1. zircon-type yttrium orthophosphate (YPO4), element: Y: a learned potential, harmonic, at constant volume, on a structure that the potential relaxed and DFT didn't lattice specific heat Cv at 298 K (harmonic phonons, ML potential) 97.2 J/(mol K); vs lab value: heat capacity = 103.81 J/(mol K) (298 K)